Calculated properties

At the r2SCAN meta-GGA level, La₂CuSi₂ (Cmcm) shows a conventional cell volume of 465.0 Å³, a number of atoms in the cell of 20 and a volume per atom of 23.25 Å³. At the DFT (PBEsol) level, Pt₂Ge (Pnma) shows a unit cell volume (12 atoms) of 183.1 Å³.